Simulation summary

potassium sodium platinum germanide K2NaPtGe4 (Pmmn) by r2SCAN+rVV10 → magnetization M 0.0 Bohr magnetons per atom
Cu$_2$SiTe$_3$ (Imm2) by r²SCAN → magnetization M 0.0 Bohr magnetons per atom
Li$_3$Br$_2$Cl (P$\bar{3}$m1) by r²SCAN → magnetization M 0.0 Bohr magnetons per atom
NaAu (P63/mmc) by PBEsol → magnetization M 0.0 Bohr magnetons per atom
V$_2$Co$_3$O$_8$ (R$\bar{3}$m) by r2SCAN+U → magnetization M 0.7 Bohr magnetons per atom
orthorhombic perovskite CoNaF$_3$ by r2SCAN+U → magnetization M 0.0 Bohr magnetons per atom
ZnHgRb$_2$P$_2$ (P$\bar{6}$m2) by r2SCAN+rVV10 → magnetization M 0.0 Bohr magnetons per atom
NbLaN$_2$I$_2$ (I4mm) by r2SCAN+rVV10 → magnetization M 0.0 Bohr magnetons per atom
Sn$_2$AcRbO$_6$ (Cm) by r²SCAN → magnetization M 0.0 Bohr magnetons per atom
Mo$_2$CuO$_7$ (C2/c) by r²SCAN (remark: the magnetic order is undecided) → magnetization M 0.0 Bohr magnetons per atom
WSnO$_4$ (Pmmn) by r²SCAN → magnetization M 0.0 Bohr magnetons per atom
YZn3N3 (P63/m) by HSE06 → magnetization M 0.0 Bohr magnetons per atom
AlTa$_2$ZrC$_2$ (P6$_3$/mmc) by r²SCAN → magnetization M 0.0 Bohr magnetons per atom
SnNa$_2$Se$_3$ (C2/m) by r2SCAN+rVV10 → magnetization M 0.0 Bohr magnetons per atom
InIr$_2$La$_2$ (P4/mbm) by r²SCAN → magnetization M 0.0 Bohr magnetons per atom
K4ZnFe2GeS8 (P2) by r²SCAN → magnetization M 0.0 Bohr magnetons per atom
gold thorium nitride AuTh2N2 (I4/mmm) by r²SCAN → magnetization M 0.0 Bohr magnetons per atom
AcNaO$_2$ (I4$_1$/amd) by r²SCAN → magnetization M 0.0 Bohr magnetons per atom
hexagonal K$_2$GeF$_6$ (P6$_3$mc) by r²SCAN → magnetization M 0.0 Bohr magnetons per atom
MgLiPO$_4$ (Pna2$_1$) by r2SCAN+rVV10 → magnetization M 0.0 Bohr magnetons per atom
NH4H2PBr2 (P21/m) by r2SCAN+D4 → magnetization M 0.0 Bohr magnetons per atom
Zr2Se (Pnnm) by r²SCAN → magnetization M 0.0 Bohr magnetons per atom
SnBaAg$_2$Te$_4$ (I222) by r²SCAN → magnetization M 0.0 Bohr magnetons per atom
LaIr4B4 (P42/nmc) by PBE → magnetization M 0.0 Bohr magnetons per atom
GaKSe$_2$ (I4/mcm) by r2SCAN+rVV10 → magnetization M 0.0 Bohr magnetons per atom
KH (Pm-3m) by HSE06+D3 → magnetization M 0.0 Bohr magnetons per atom
Rb2PtO (P4/mmm) by HSE06 → magnetization M 0.0 Bohr magnetons per atom
WTaTe (P4/nmm) by r2SCAN+rVV10 → magnetization M 0.0 Bohr magnetons per atom
BaPoO$_3$ (Imma) by r²SCAN → magnetization M 0.0 Bohr magnetons per atom
K$_3$SbS$_4$ (Fmm2) by r2SCAN+rVV10 → magnetization M 0.0 Bohr magnetons per atom
NbHSe2 (P63/mmc) by optB88-vdW → magnetization M 0.0 Bohr magnetons per atom
MnKI$_4$ (Fdd2) by PBE → magnetization M 0.7 Bohr magnetons per atom